Calculated properties

| Crystal | Symmetry | Theory | Result |
|---|---|---|---|
| CaPu₄O₁₂ | C2/m | r2SCAN shifted to the HSE06 gap | n_∞ 2.27; ε_inf 5.15; refractive index n (λ = 589 nm) 2.78; Δn (long-wavelength limit) 0.306; birefringence at a wavelength of 589 nm 0.749; direct absorption onset at α = 1 μm⁻¹ 2.13 eV |
| Bi2Fe2Al2O9 | Pbam | r2SCAN+U shifted to the HSE06 gap | n_∞ 2.08; ε_inf 4.32; refractive index n (λ = 589 nm) 2.15; Δn (long-wavelength limit) 0.091; birefringence at a wavelength of 589 nm 0.102; Abbe's number 22 |